Simulation summary

Calculations on RbNbS2 (space group P63/mmc, #194) with r2SCAN+rVV10 yield a cell volume of 167.6 Å³ and a number of formula units Z of 2.
With PBEsol, we obtain for Hf2ZrAl (space group Pmm2, #25) a cell volume (4 atoms) of 81.16 Å³.
With r2SCAN, we obtain for Zr3Ir2Pd (space group Cmmm, #65) a cell volume (12 atoms) of 216.1 Å³.
With r2SCAN, we obtain for Al7ZrTa16O48 (space group Fmmm, #69) a cell volume of 3136 Å³ and a number of atoms in the cell of 288.
Calculations on SrAuGa (space group P-6m2, #187) with r2SCAN yield a cell volume of 75.27 Å³ and a number of atoms in the cell of 3.
Calculations on Na6CoBr6Cl2 (space group R-3m) with r2SCAN+U+rVV10 yield a cell volume (hexagonal axes) of 1138 Å³ and a number of formula units Z of 3.
Calculations on Ta2AuZn (space group Cmm2, #35) with r2SCAN yield a cell volume (Z = 2) of 134.2 Å³ and a volume per atom of 16.78 Å³.
Calculations on Tl2BiF5 (space group Immm, #71) with r2SCAN yield a cell volume of 338.1 Å³ and a number of formula units Z of 2.
With PBE+U, we obtain for EuCrAl3 (space group P63/mmc, #194) a cell volume of 195.7 Å³ and a number of formula units Z of 2.
With HSE03+SOC, we obtain for TaGa2Al (space group I-4m2, #119) a cell volume of 125.3 Å³, a number of formula units Z of 2 and a volume per atom of 15.67 Å³.
Calculations on LiCu2P (space group P63/mmc) with rev-vdW-DF2 yield a cell volume (8 atoms) of 103.0 Å³.
With PBE, we obtain for LaOs3Pb2 (space group P6/mmm, #191) a cell volume of 128.8 Å³ and a number of atoms in the cell of 6.
With LDA, we obtain for Mg2CdHg2S5 (space group I-4m2, #119) a cell volume of 469.3 Å³ and a number of formula units Z of 2.
Calculations on Ni8Zn5HgGe2 (space group Cmmm) with r2SCAN yield a cell volume (32 atoms) of 392.3 Å³.
With PBEsol, we obtain for Ag4Pt2GaSi (space group P-6m2, #187) a cell volume (8 atoms) of 133.9 Å³.
Calculations on ordered Cd0.75Zn0.25S0.5Se0.5 (space group P3m1, #156) with MACE-MPA-0 (machine-learned potential) yield a cell volume (8 atoms) of 212.8 Å³.
Calculations on Zn6InGa6 (space group Immm, #71) with r2SCAN yield a cell volume (26 atoms) of 443.3 Å³ and a volume per atom of 17.05 Å³.
Calculations on lanthanum disilicide (LaSi2) (space group P6/mmm, #191) with r2SCAN yield a cell volume (3 atoms) of 65.10 Å³ and a volume per atom of 21.70 Å³.
With HISS+SOC, we obtain for MgCd2SSe2 (space group Imm2) a cell volume (Z = 2) of 317.0 Å³.
Calculations on zinc-blende aluminum arsenide (space group F-43m, #216) with PBE yield a cell volume of 188.9 Å³, a number of formula units Z of 4 and a volume per atom of 23.61 Å³.
Calculations on Al3BN2P2 (space group P-4m2, #115) with PET-OMAD-S+D3(BJ) (machine-learned potential) yield a cell volume (Z = 1) of 100.3 Å³.
Calculations on KMoF4 (space group P21, #4) with r2SCAN yield a cell volume (Z = 2) of 189.2 Å³ and a volume per atom of 15.77 Å³.
With r2SCAN, we obtain for BaZnGe3 (space group I4mm, #107) a cell volume (10 atoms) of 225.7 Å³.
Calculations on LiGaGe3P4 (space group P21/m, #11) with r2SCAN yield a cell volume (Z = 2) of 386.5 Å³.
Calculations on Bi4As2TeSe3 (space group Cm, #8) with HISS yield a cell volume of 585.1 Å³, a number of formula units Z of 2 and a volume per atom of 29.26 Å³.
With SevenNet-0 (machine-learned potential), we obtain for Ba3Ca3InBiO2 (space group P-4m2, #115) a cell volume of 289.2 Å³ and a number of formula units Z of 1.
Calculations on ordered YOBr0.5Cl0.5 (space group Pmma, #51) with PBE yield a cell volume (12 atoms) of 266.3 Å³ and a volume per atom of 22.19 Å³.
Calculations on Sr2SnPbO6 (space group P4/mmm, #123) with PBE yield a cell volume of 147.9 Å³ and a number of formula units Z of 1.
Calculations on CdHg5S6 (space group P1, #1) with r2SCAN yield a cell volume of 295.1 Å³ and a number of formula units Z of 1.
With r2SCAN, we obtain for Ba2Pb3O8 (space group C2/m, #12) a cell volume of 462.5 Å³, a number of atoms in the cell of 26 and a volume per atom of 17.79 Å³.
Calculations on calcium zirconate (CaZrO3) (space group R3c, #161) with PBEsol yield a cell volume (hexagonal axes) of 393.0 Å³, a number of atoms in the cell of 30 and a volume per atom of 13.10 Å³.
With r2SCAN+rVV10, we obtain for Li2SnS3 (space group C2/c, #15) a cell volume of 863.5 Å³ and a number of atoms in the cell of 48.